Computed values

Task: estimate the r2SCAN shifted to the HSE06 gap result for CuSr2Li7N4 (Imm2, #44).
Answer: static refractive index n(0) 2.39, ε∞ 5.70, refractive index at a wavelength of 589 nm 2.56, optical birefringence (λ → ∞) 0.307, birefringence at 589 nm 0.150 and photon energy hν at the 1 per micron onset of direct absorption 1.58 eV